Simulation summary

At the r2SCAN+rVV10 level, GeNbTe6 in C2/m shows a ΔHf of -0.23 eV per atom.
At the DFT-r2SCAN level, Ba9Bi2AsO3 in P-3m1 shows a ΔHf of -1.71 eV per atom.